DFT results

Q: What does r²SCAN give for AgZrGe2O7 in C2, no. 5?
A: The average spin moment m_s per Ag site including the moments it induces is 1 μB.

Task: estimate the r²SCAN result for Ba3Bi2RuO9 in P-1.
Answer: average spin moment m_s per Ru site including the moments it induces 3 μB

Task: estimate the r²SCAN result for Ni(IO3)2 in P21.
Answer: average spin moment m_s per Ni site including the moments it induces 2 μB

Task: estimate the r2SCAN+rVV10 result for Fr3TcO3 in P2_1/m, no. 11.
Answer: average spin moment m_s per Tc site including the moments it induces 2 μB